DFT results

1. amorphous Al0.6La0.4O1.5 on 4H-SiC: dielectric-dependent PBE0 (remark: a learned potential made the glass) theoretical insulator gap 6.324 eV
2. a-Al0.7P0.3O1.8 gate dielectric on gallium nitride: dielectric-dependent PBE0 (remark: a learned potential made the glass) theoretical insulator gap 8.59 eV
3. a-Be0.9Si0.1O1.1 gate dielectric on 4H-SiC: dielectric-dependent PBE0 (remark: a learned potential made the glass) theoretical insulator gap 8.483 eV
4. a-Hf0.9Dy0.1O1.95 gate dielectric on 4H-SiC: dielectric-dependent PBE0 (remark: a learned potential made the glass; 4f levels left out) theoretical insulator gap 6.018 eV